First-principles data

| Compound | Space group | Case | Theory | Remark | Result |
|---|---|---|---|---|---|
| InPt2F8 | C2/m, #12 | +3% (010) biaxial strain, out-of-plane dimension fixed | DFT-PBEsol | - | electronic density of states near the Fermi level (within about 0.4 eV) 0.252 states/eV per atom |
| Pt5MgP | P4/mmm, #123 | Se(P) defect, 1 of 4 replaced | TASK | - | electronic density of states near the Fermi level (within about 0.4 eV) 0.330 states/eV per atom |
| W4TaTi | Cmmm, #65 | - | DFT-r2SCAN | - | electronic density of states near the Fermi level (within about 0.4 eV) 0.690 states/eV per atom |
| ScHCl | R-3m, #166 | - | DFT-r2SCAN | - | electronic density of states near the Fermi level (within about 0.4 eV) 0.247 states/eV per atom |
| Pd2AuAgSn4 | P-3m1 | neutral Au vacancy, 32-atom cell | r²SCAN+SOC | - | electronic density of states near the Fermi level (within about 0.4 eV) 0.408 states/eV per atom |
| PdNi2Pt6Co3 | P-1, #2 | - | DFT-HSE06 | - | electronic density of states near the Fermi level (within about 0.4 eV) 0.325 states/eV per atom; spin polarisation near the Fermi level -9.43 %; maximum site-projected spin moment 2.347 μB |
| Bi3Pd3Ba2 | Immm, #71 | - | HSE12s | - | electronic density of states near the Fermi level (within about 0.4 eV) 0.277 states/eV per atom |
| Ga2Zr3Hf3O2 | Cm, #8 | - | HSEsol+SOC | - | electronic density of states near the Fermi level (within about 0.4 eV) 0.403 states/eV per atom |
| NbSi7C8 | P-4m2, #115 | - | optB88-vdW | - | electronic density of states near the Fermi level (within about 0.4 eV) 0.273 states/eV per atom |
| GaAlNp | P6/mmm, #191 | SL with (m, n) = (1, 1) | DFT-PBEsol | - | electronic density of states near the Fermi level (within about 0.4 eV) 1.576 states/eV per atom; spin polarisation near the Fermi level 39.68 %; polycrystalline shear modulus in the Voigt-Reuss-Hill approximation 43.70 GPa; VRH Young's modulus 112.3 GPa; C11 129.3 GPa; C12 91.42 GPa |
| CoScBC | Pmm2, #25 | SL with (m, n) = (1, 1) | DFT-PBEsol | - | electronic density of states near the Fermi level (within about 0.4 eV) 0.560 states/eV per atom; polycrystalline shear modulus in the Voigt-Reuss-Hill approximation 69.44 GPa; VRH Young's modulus 181.9 GPa; ν (Hill average) 0.310; longitudinal sound speed in the polycrystalline material 7.168 km/s; polycrystalline transverse sound velocity 3.763 km/s |
| Ti | P6/mmm, #191 | Sn(Ti) defect (14-fold site), 1 of 36 replaced | DFT (LDA) | doubtful: the average over energy may be far from the value at the Fermi level itself, and can even change the other way | electronic density of states near the Fermi level (within about 0.4 eV) 1.200 states/eV per atom |
| YCu6O8 | Fm-3m | - | DFT-r2SCAN | - | electronic density of states near the Fermi level (within about 0.4 eV) 0.431 states/eV per atom |
| Hf3Ge2 | P4/mbm, #127 | Re(Ge) defect, 1 of 12 replaced | DFT-PBEsol | - | electronic density of states near the Fermi level (within about 0.4 eV) 0.661 states/eV per atom |
| GaZnCu2Y4 | R-3m, #166 | Ga(Y)[0] defect (next to 4 Cu, 1 Ga and 3 Zn), supercell of 32 atoms | DFT-PBEsol | - | electronic density of states near the Fermi level (within about 0.4 eV) 0.804 states/eV per atom |
| Y3Mg2CaTe3Se3 | Cm, #8 | - | DFT-PBEsol | - | electronic density of states near the Fermi level (within about 0.4 eV) 0.439 states/eV per atom; polycrystalline shear modulus in the Voigt-Reuss-Hill approximation 32.72 GPa; VRH Young's modulus 82.90 GPa; Γ-point frequency of the computational cell's topmost phonon branch 215.1 1/cm; E_mix (ref. CaYTeSe and MgYTeSe, both R3m) 8.322 meV atom⁻¹; ν (Hill average) 0.267 |
| PdTiSi | P-62m, #189 | - | DFT-PBEsol | - | electronic density of states near the Fermi level (within about 0.4 eV) 0.628 states/eV per atom |
| A15 IrCr3 | - | Ta(Cr) defect, 1 of 24 replaced | r²SCAN+rVV10 | - | electronic density of states near the Fermi level (within about 0.4 eV) 1.282 states/eV per atom |
| CrTi5ZrN7 | R3m | - | r²SCAN-L | - | electronic density of states near the Fermi level (within about 0.4 eV) 0.384 states/eV per atom; spin polarisation near the Fermi level -6.14 %; maximum site-projected spin moment 2.340 μB |
| Cu2Ni3Co | P-3m1, #164 | - | MVS | - | electronic density of states near the Fermi level (within about 0.4 eV) 1.007 states/eV per atom; spin polarisation near the Fermi level -70.99 %; maximum site-projected spin moment 2.008 μB |
| Sn3Bi2Sb6 | R3m, #160 | - | r²SCAN+SOC | - | electronic density of states near the Fermi level (within about 0.4 eV) 0.355 states/eV per atom |
| CrTi2Zr2N5 | R3m, #160 | V(N)[0] defect (next to 6 Ti), supercell of 40 atoms | DFT-PBEsol | - | electronic density of states near the Fermi level (within about 0.4 eV) 0.385 states/eV per atom; spin polarisation near the Fermi level -3.68 %; net spin magnetic moment per cell 7.373 μB; maximum site-projected spin moment 1.935 μB |
| Mo2Co3Si | P63/mmc | on the lattice of Mn2Co3Si | SOGGA | - | electronic density of states near the Fermi level (within about 0.4 eV) 1.092 states/eV per atom |
| BiNiTe | P3m1, #156 | - | optB88-vdW | - | electronic density of states near the Fermi level (within about 0.4 eV) 0.460 states/eV per atom |
| Cu3FeC6N6 | P-31m, #162 | fixed FeAg3C6N6 cell | WC | - | electronic density of states near the Fermi level (within about 0.4 eV) 0.469 states/eV per atom; spin polarisation near the Fermi level -46.18 %; maximum site-projected spin moment 0.677 μB |
| InSb | Cmcm | - | LDA (VWN) | - | electronic density of states near the Fermi level (within about 0.4 eV) 0.421 states/eV per atom |
| Bi3Ba6Se2 | I4/mmm, #139 | - | DFT (LDA) | - | electronic density of states near the Fermi level (within about 0.4 eV) 0.291 states/eV per atom |
| V2S | P4/nmm, #129 | S(V)[0] defect (14-fold site), supercell of 24 atoms | HISS | - | electronic density of states near the Fermi level (within about 0.4 eV) 0.456 states/eV per atom |
| Ir3Nb | P63/mmc, #194 | - | LAK | - | electronic density of states near the Fermi level (within about 0.4 eV) 0.354 states/eV per atom |
| Cu3Ti | P4/mmm, #123 | - | DFT (LDA) | - | electronic density of states near the Fermi level (within about 0.4 eV) 1.455 states/eV per atom; maximum site-projected spin moment 0.001 μB |
| Ga2Mn7O6 | C2/m, #12 | - | DFT-HSE06 | - | electronic density of states near the Fermi level (within about 0.4 eV) 0.194 states/eV per atom; spin polarisation near the Fermi level 46.28 %; maximum site-projected spin moment 4.130 μB |
| AgCo4Hf | F-43m, #216 | - | DFT-HSE06 | - | electronic density of states near the Fermi level (within about 0.4 eV) 0.387 states/eV per atom; spin polarisation near the Fermi level -3.22 %; maximum site-projected spin moment 1.999 μB |